Simulation summary

crystal & symmetry & lab value & theory & energy above the hull (EAH) [meV per atom] & cohesive energy E_c [eV atom⁻¹] & density ρ [g cm⁻³] \\
\hline
CaGa2P2 & R-3m & CaGa2P2 (hexagonal, P63/mmc): density 3.853 g/cm³ (single crystal, 200 K, X-ray density) & r2SCAN & 0.0 & 3.72 & 3.83 \\